DFT results

crystal & symmetry & functional & electronic density of states N(E_F) with SO coupling [per eV per atom] \\
\hline
SrPt2Au10 & Fmmm & r2SCAN meta-GGA & 0.26 \\
BiMn7O12 & Cm & r²SCAN+U & 0.13 \\